First-principles data

Boltzmann equation in r2SCAN+U predicts that NiMgSi2O6 in C2/c (remark: without scattering by spins) has a lattice thermal conductivity anisotropy κ_max/κ_min at 300 K (r2SCAN+U, BTE) of 2.02, a r2SCAN+U BTE phonon thermal conductivity κph in the direction of poorest heat conduction at 300 K of 9.25 W m-1 K-1 and an average lattice thermal conductivity at 300 K (r2SCAN+U) of 12.8 W m-1 K-1.